First-principles data

With HSE06, we obtain for LaCrO3 [#167] (remark: not the ground state) a unit cell volume (hexagonal axes, Z = 6) of 351.0 Å³.
With r2SCAN+rVV10, we obtain for Nb4Se7S [P3m1] a unit cell volume of 261.7 Å³ and a number of formula units Z of 1.
With PET-OMAD-S+D3(BJ) (machine-learned potential), we obtain for VOCl2Br [C2/m] a unit cell volume of 396.5 Å³ and a number of atoms in the cell of 20.
With HSE06, we obtain for V10Cr [#12] (remark: doubtful: it relaxed to a cell whose proportions differ from the given one's by over 8%) a unit cell volume (Z = 2) of 283.4 Å³.
Calculations on ZrTaSi4 [C2/m] with SevenNet-0 (machine-learned potential) yield a unit cell volume (Z = 4) of 380.9 Å³.
With PBEsol, we obtain for Pb2Mg2SSe3 [P3m1] a unit cell volume of 242.7 Å³ and a number of formula units Z of 1.
With r2SCAN, we obtain for Li4HCl2Br [#10] a unit cell volume of 132.2 Å³ and a number of atoms in the cell of 8.
With LDA, we obtain for L12 TiAl3 a unit cell volume of 59.80 Å³ and a number of atoms in the cell of 4.
Calculations on Sr2MgZrO5 [#46] with r2SCAN yield a unit cell volume (36 atoms) of 531.0 Å³ and a volume per atom of 14.75 Å³.
With r2SCAN, we obtain for MoTc2B [#63] a unit cell volume (Z = 4) of 197.4 Å³.
With r2SCAN, we obtain for LaRuSi [#129] a unit cell volume of 129.5 Å³ and a number of atoms in the cell of 6.
With PBEsol, we obtain for rhombohedral Ni3C a unit cell volume (hexagonal axes, Z = 6) of 228.0 Å³ and a volume per atom of 9.500 Å³.
With SevenNet-l3i5 (machine-learned potential), we obtain for CsAsF6 [#148] a unit cell volume (hexagonal axes) of 463.0 Å³ and a number of formula units Z of 3.
With r2SCAN, we obtain for Li3TbEr2Se6 [#12] a unit cell volume of 548.9 Å³, a number of formula units Z of 2 and a volume per atom of 22.87 Å³.
With HSE06, we obtain for MgZnGe [#194] a unit cell volume (6 atoms) of 113.9 Å³.
Calculations on LiCrVCl6 [R3] with r2SCAN+rVV10 yield a unit cell volume (hexagonal axes) of 560.8 Å³ and a number of formula units Z of 3.
Calculations on MgAlAsO [#29] with LDA yield a unit cell volume of 257.5 Å³ and a number of atoms in the cell of 16.
With PBEsol, we obtain for Ga3Al3P5As [#156] a unit cell volume of 248.2 Å³ and a number of atoms in the cell of 12.
Calculations on ZrSeTe [#216] with LDA yield a unit cell volume of 1293 Å³, a number of atoms in the cell of 48 and a volume per atom of 26.93 Å³.
Calculations on omega-Nb [P6/mmm] with rev-vdW-DF2 yield a unit cell volume of 55.22 Å³ and a number of atoms in the cell of 3.
Calculations on AcAuSn [#216] with r2SCAN+rVV10 yield a unit cell volume of 362.6 Å³, a number of formula units Z of 4 and a volume per atom of 30.22 Å³.
Calculations on Sc7CBr12 [#146] with r2SCAN+rVV10 yield a unit cell volume (hexagonal axes) of 1472 Å³, a number of formula units Z of 3 and a volume per atom of 24.54 Å³.
Calculations on MnRhSb [#216] with r2SCAN yield a unit cell volume of 227.0 Å³ and a number of formula units Z of 4.
With r2SCAN+D4, we obtain for AsTe2 [#5] a unit cell volume (12 atoms) of 392.8 Å³.
With MACE-MPA-0 (machine-learned potential), we obtain for V2Nb2MoC5 [#166] a unit cell volume (hexagonal axes) of 308.2 Å³ and a number of formula units Z of 3.
With MS-PBEl, we obtain for ZrPdGe [#189] a unit cell volume (Z = 3) of 153.4 Å³.
With r2SCAN, we obtain for Co3AuSn6 [#166] a unit cell volume (hexagonal axes, 30 atoms) of 580.2 Å³.
Calculations on Al3BN2P2 [#156] with optB86b-vdW yield a unit cell volume of 105.8 Å³ and a number of formula units Z of 1.
Calculations on YPd2Si2 [I4/mmm] with PBEsol yield a unit cell volume (Z = 2) of 166.3 Å³.
With r2SCAN, we obtain for Li2Ni(CO3)2 [#14] a unit cell volume of 216.9 Å³ and a number of atoms in the cell of 22.
With r2SCAN+rVV10, we obtain for theta-Al2O3 a unit cell volume (20 atoms) of 186.2 Å³.
With r2SCAN, we obtain for PtSiGe [Imma] a unit cell volume (Z = 8) of 408.9 Å³ and a volume per atom of 17.04 Å³.